Calculated properties

With GW (G0W0@PBEsol), we obtain for tetragonal AlGaN2 (#123) (P = 5 GPa) a calculated band gap of 2.5 eV.